* PtGa2I4Br4 [No. 12]: r²SCAN+rVV10 average Pt Bader charge 0.02 e, average Ga Bader charge 1.23 e, average I Bader charge -0.12 e, average Br Bader charge -0.50 e
* MgMnCu4Zn2 [No. 123]: r²SCAN (remark: metallic, and in good metals electrons carry most of the heat) Pugh's ratio B/G 3.03, longitudinal elastic wave velocity (v_l) 4.67 km s⁻¹, transverse acoustic velocity 2.24 km s⁻¹, mean sound speed 2.51 km s⁻¹, Debye temperature 317 K, minimum lattice thermal conductivity 0.91 W/(m K)